[r2SCAN meta-GGA] tetragonal RhRu₂Sc₃ (space group P4/mmm, no. 123): nearest neighbours (Sc–Ru) = 2.74 Å, nearest neighbours (Sc–Rh) = 2.79 Å
[r2SCAN meta-GGA] trigonal Au₂Ga₂YZn (space group P-3m1, no. 164): nearest neighbours (Au–Ga) = 2.53 Å, nearest neighbours (Au–Zn) = 2.87 Å, nearest neighbours (Y–Ga) = 3.13 Å
[r2SCAN meta-GGA] monoclinic As₄HfNi₃PdTiZr (space group Pm, no. 6): nearest neighbours (Ni–As) = 2.33 Å, nearest neighbours (Pd–As) = 2.51 Å, nearest neighbours (Ti–As) = 2.54 Å, nearest neighbours (Hf–As) = 2.72 Å, nearest neighbours (Zr–As) = 2.77 Å
[r2SCAN+rVV10] rhombohedral H₃IS (space group R3m, no. 160): nearest neighbours (H–S) = 1.40 Å, nearest neighbours (H–I) = 2.43 Å
[r2SCAN meta-GGA] trigonal Be₂H₈NaRb₃ (space group P-3m1, no. 164): nearest neighbours (Be–H) = 1.44 Å, nearest neighbours (Na–H) = 2.31 Å, nearest neighbours (Rb–H) = 2.83 Å
[r2SCAN meta-GGA] tetragonal Ga₄Mg₂Nb (space group I4/mmm, no. 139): nearest neighbours (Mg–Ga) = 2.82 Å, nearest neighbours (Nb–Ga) = 2.82 Å
[r2SCAN meta-GGA] monoclinic CuFe₂Pt₈ (space group C2/m, no. 12): nearest neighbours (Fe–Pt) = 2.63 Å, nearest neighbours (Pt–Cu) = 2.68 Å
[r2SCAN+rVV10] rhombohedral BiLa₂S (space group R-3m, no. 166): nearest neighbours (La–S) = 3.02 Å, nearest neighbours (La–Bi) = 3.24 Å